formula; space group; case; theory; remark; result
tetragonal Ca4SiP4; No. 137; -; r²SCAN; -; "average second-order on-site IFC of Ca atoms 76 N/m; average second-order on-site IFC of Si atoms 226 N/m; average second-order on-site IFC of P atoms 117 N/m"
monoclinic glycine sodium nitrate; No. 9; electrons in the conduction band; r2SCAN + SOC; The electrons are so heavy that they may hop rather than move in bands, which the calculation assumes; "S at carrier concentration 1e+18 cm⁻³ and T = 600 K -753 uV/K; S at carrier concentration 1e+19 cm⁻³ and T = 600 K -555 uV/K; S at carrier concentration 1e+20 cm⁻³ and T = 600 K -356 uV/K; S at carrier concentration 1e+21 cm⁻³ and T = 600 K -158 uV/K"